{"compound": "Ca7Ga3N2", "space_group": "Cmmm, orthorhombic", "method": "r2SCAN", "colour CIELAB (L*)": 67, "colour CIELAB (a*)": -2, "colour CIELAB (b*)": -1, "colour CIELAB (C*)": 2}
{"compound": "MgPt5Zn2", "space_group": "I4/mmm, tetragonal", "method": "r2SCAN", "elastic constant (C11) [GPa]": 277, "elastic constant (C12) [GPa]": 147, "elastic constant (C13) [GPa]": 176, "elastic constant (C33) [GPa]": 238, "elastic constant (C44) [GPa]": 93.2, "elastic constant (C66) [GPa]": 87.6}
{"compound": "cis-Pt(NH3)2Cl2", "method": "r2SCAN+rVV10", "electron mass (at 25° from [1−10]) [m_e]": 1.1, "electron mass (at 21° from [110]) [m_e]": 1.6, "electron mass (at 12° from c) [m_e]": 8.0}
{"compound": "ZnSb2F12", "space_group": "P-1, triclinic", "method": "r2SCAN+rVV10", "mean on site force constant (Zn) [N/m]": 164, "mean on site force constant (Sb) [N/m]": 795, "mean on site force constant (F) [N/m]": 168}